Simulation summary

r2SCAN+rVV10 predicts that a film of tetragonal MoO2(100) on cubic YIr2(110) has an ideal work of separation of 2.60 J/m², a shortest interatomic distance across the interface of 2.13 angstrom and a work function of MoO2 minus that of YIr2 of 2.68 eV.
r2SCAN+rVV10 predicts that a film of cubic ScAl3(100) on orthorhombic Mg2SiO4(101) (remark: this method failed a lab check: work of separation) has an ideal work of separation of 1.40 J/m².
r2SCAN+rVV10 predicts that a film of hexagonal WC(10-10) on tetragonal WSi2(001) has an ideal work of separation of 3.63 J/m², a shortest interatomic distance across the interface of 1.83 angstrom and a work function of WC minus that of WSi2 of 0.836 eV.
r2SCAN+rVV10 predicts that a film of orthorhombic TlF(100) on cubic LaAlO3(110) has an ideal work of separation of 0.390 J/m², a shortest interatomic distance across the interface of 2.85 angstrom and an interface dipole barrier of 0.0122 eV.
r2SCAN+rVV10 gives a film of cubic PbS(100) on cubic BAs(100), coincidence cell 2 an ideal work of separation of 0.713 J/m², a shortest interatomic distance across the interface of 2.25 angstrom and an interface dipole barrier of -0.953 eV.
r2SCAN+rVV10 gives a film of tetragonal HgCdTe2(100) [zincblende (110)] on monoclinic V2O5(001) an ideal work of separation of 0.48 J/m², a shortest interatomic distance across the interface of 2.33 angstrom and an interface dipole barrier of -2.14 eV.
r2SCAN+rVV10 predicts that a film of hexagonal BN(0001) on tetragonal AlInAs2(100) [zincblende (110)] has an ideal work of separation of 0.263 J/m², a shortest interatomic distance across the interface of 3.41 angstrom and an interface dipole barrier of -0.311 eV.
r2SCAN+rVV10 gives a film of trigonal SrMg2N2(0001) on tetragonal AlGaAs2(100) [zincblende (110)] an ideal work of separation of 0.95 J/m², a shortest interatomic distance across the interface of 1.85 angstrom and an interface dipole barrier of -1.55 eV.
r2SCAN+rVV10 gives a film of tetragonal Ni3P(110) on tetragonal Cu2HgGeS4(110) (remark: this method failed a lab check: work of separation) an ideal work of separation of 1.32 J/m².
r2SCAN+rVV10 predicts that a film of orthorhombic PtSi(100) on tetragonal Pb2ZrTiO6(110) [perovskite (100)] (remark: this method failed a lab check: work of separation) has an ideal work of separation of 2.01 J/m².
r2SCAN+rVV10 gives P-6m2 WN(10-10) on Pna21 ZnCl2(010) (remark: this method failed a lab check: work of separation) an ideal work of separation of 0.63 J/m².
r2SCAN+rVV10 predicts that Fm-3m Co2MnSi(110) on Fm-3m Ag(110) has an ideal work of separation of 2.52 J/m², a shortest interatomic distance across the interface of 2.60 angstrom and a work function of Co2MnSi minus that of Ag of 0.49 eV.